Simulation summary

Q: What does HSE give for a neutral N vacancy (site 2 of 2) in Sr3MnN3 in Cmcm (28-atom cell)?
A: The theoretical maximum gap around the Fermi energy is 0.538 eV, the theoretical highest occupied to lowest unoccupied eigenvalue gap is 0.513 eV, the net spin magnetisation per cell is 1 μ_B and the largest local spin magnetic moment μ_spin is 3.123 μ_B.

Task: estimate the r²SCAN result for Ge substituting for As (Ge_As) (site 2 of 3) in Ga₂AlAs₃ in C2 (1 in 24).
Answer: theoretical maximum gap around the Fermi energy 1.254 eV and theoretical highest occupied to lowest unoccupied eigenvalue gap 0.000 eV